Simulation summary

r2SCAN, intrinsic part, bands filled at 300 K predicts that Ag5Mg2Li5 [C2/m, #12] has an intrinsic spin Hall conductivity calculated with r²SCAN of 77 ħ/e S/cm.